First-principles data

Zn3P6N12Cl (R3m) was studied in r²SCAN, where its theoretical whole band gap of the insulating spin equals 4.52 eV.
Co2VGa (Fm-3m) was studied in r²SCAN, where its theoretical whole band gap of the insulating spin equals 0.41 eV.
Within r2SCAN+rVV10, Cs3RbSc2Br9 (P-3m1) is found to have a theoretical whole band gap of the insulating spin of 4.00 eV.
Within r²SCAN, Cr7Se8 (C2/m) is found to have a theoretical whole band gap of the insulating spin of 1.75 eV.
HgReF6 (P-1) was studied in r2SCAN+rVV10, where its theoretical whole band gap of the insulating spin equals 1.12 eV.
Ce2PuI6 (C2/m) was studied in r2SCAN+rVV10, where its theoretical whole band gap of the insulating spin equals 3.24 eV.
Within r²SCAN, SrCo4As12 (Im-3) is found to have a theoretical whole band gap of the insulating spin of 0.60 eV.